DFT results

* BaMgIn₃ (I4̄m2): DFT-r2SCAN unit cell dimension a 4.838 Å, lattice parameter c 12.61 Å, crystal density 5.695 g/cm³, average nearest-neighbor distance 3.078 Å, min. Ba–1NN distance 3.711 Å, d_max from Ba to its first coordination shell 3.973 Å
* Ca₂MnSe₃ (Cmcm), spin-polarized, FM: DFT-r2SCAN unit cell dimension a 4.080 Å, lattice parameter b 13.39 Å, lattice parameter c 11.35 Å, crystal density 3.985 g/cm³, average nearest-neighbor distance 2.665 Å
* Ba2Ru3O8 (C2/m): DFT-r2SCAN unit cell dimension a 11.85 Å, lattice parameter b 6.351 Å, lattice parameter c 5.453 Å, crystal density 6.099 g/cm³, average nearest-neighbor distance 2.066 Å, angle between the a and c axes of the conventional cell 110.5 °
* RhCu8 (I4/mmm), Pt substituting for Cu (next to 10 Cu and 2 Rh), 1 in 24: DFT-r2SCAN unit cell dimension a 7.645 Å, lattice parameter c 3.672 Å, ⟨d_NN⟩ (dopant site, 12-fold coordination) 2.600 Å, relative variation of the volume per atom 1.459 %
* ordered In₀.₂₅Ga₀.₂₅Al₀.₅Sb (Amm2): DFT-r2SCAN unit cell dimension a 4.426 Å, lattice parameter b 8.865 Å, lattice parameter c 12.51 Å, crystal density 4.908 g/cm³, average nearest-neighbor distance 2.685 Å, mean interatomic distance between aluminum and its 4 nearest neighbouring atoms 2.684 Å
* famatinite Cu₃SbS₄, uniaxial strain ε = -0.5% along [001]: DFT-r2SCAN unit cell dimension a 5.380 Å, lattice parameter c 10.69 Å, crystal density 4.729 g/cm³, average nearest-neighbor distance 2.306 Å, min. Sb–1NN distance 2.438 Å, d_max from Sb to its first coordination shell 2.438 Å; vs lab value: unstrained Cu3SbS4 (famatinite, I-42m): a = 5.384, c = 10.77 Å (299 K, X-ray diffraction), density 4.66 g/cm³
* ilmenite-type zinc metasilicate, uniaxial strain ε = +2.4% along [0001]: DFT-HSE06 unit cell dimension a 4.734 Å, lattice parameter c 14.16 Å, crystal density 5.126 g/cm³, average nearest-neighbor distance 1.816 Å, min. Si–1NN distance 1.774 Å, d_max from Si to its first coordination shell 1.805 Å; vs lab value: unstrained ZnSiO3 (ilmenite, R-3): a = 4.746, c = 13.757 Å, density 5.253 g/cm³ (X-ray density, powder X-ray diffraction)
* MgZnSiAl₂ (I4mm), uniaxial strain ε = +3% along [110]: DFT-r2SCAN unit cell dimension a 4.058 Å, lattice parameter c 10.80 Å, crystal density 3.209 g/cm³, average nearest-neighbor distance 2.541 Å, min. Mg–1NN distance 2.979 Å, d_max from Mg to its first coordination shell 3.517 Å
* In2GeTe4 (I-4m2): DFT-r2SCAN unit cell dimension a 6.041 Å, lattice parameter c 11.75 Å, crystal density 6.295 g/cm³, average nearest-neighbor distance 2.924 Å
* HgN₆ (P2₁/c): rev-vdW-DF2 unit cell dimension a 3.850 Å, lattice parameter b 16.47 Å, lattice parameter c 7.903 Å, crystal density 4.037 g/cm³, average nearest-neighbor distance 1.307 Å, angle between the a and c axes of the conventional cell 110.8 °
* SnSe (P21/m): rVV10 unit cell dimension a 4.392 Å, lattice parameter b 4.315 Å, lattice parameter c 6.266 Å, crystal density 5.777 g/cm³, average nearest-neighbor distance 2.798 Å, angle between the a and c axes of the conventional cell 106.9 °; vs lab value: SnSe (orthorhombic, Pnma): density 6.18 g/cm³
* AgInHfS₄ (Imma): DFT-r2SCAN unit cell dimension a 7.496 Å, lattice parameter b 7.608 Å, lattice parameter c 11.04 Å